With DFT-PBE, we obtain for ZrMnSi (space group Pnma, No. 62) a theoretical density of 6.13 g/cm3, a ΔE vs. competing phases of -38 meV atom⁻¹, a cohesive energy of 5.59 eV atom⁻¹ and a DOS at EF of 0.39 per eV per atom.